| Compound | Space group | Method | Remark | Result |
|---|---|---|---|---|
| Cs2 La2 S3 | R-3m | rev-vdW-DF2 | - | volume of the conventional unit cell (hexagonal axes, Z = 6) 1516 Å³; volume per atom 36.10 Å³ |
| Al2 Ba1 Te4 | P4/nbm | r²SCAN+rVV10 | - | volume of the conventional unit cell 492.2 Å³; number of atoms in the cell 14 |
| Mo2 Se1 Te3 | P3m1 | r²SCAN+rVV10 | - | volume of the conventional unit cell 145.9 Å³; number of formula units Z 1; volume per atom 24.31 Å³ |
| As1 N2 Se1 Y4 | P2/m | HSE06 | - | volume of the conventional unit cell 150.7 Å³; number of atoms in the cell 8; volume per atom 18.83 Å³ |
| Li2PdSb | F-43m | r²SCAN-L | - | volume of the conventional unit cell 257.4 Å³; number of atoms in the cell 16; volume per atom 16.09 Å³ |
| TlInSeBr6 | I-4 | revM06 | doubtful | volume of the conventional unit cell 566.6 Å³; number of atoms in the cell 18; volume per atom 31.48 Å³ |
| C1 Nb2 S2 | R-3m | r²SCAN+rVV10 | - | volume of the conventional unit cell (hexagonal axes) 239.8 Å³; number of formula units Z 3 |
| Bi2 Ta1 | Pnma | PBEsol | - | volume of the conventional unit cell 288.4 Å³; number of formula units Z 4 |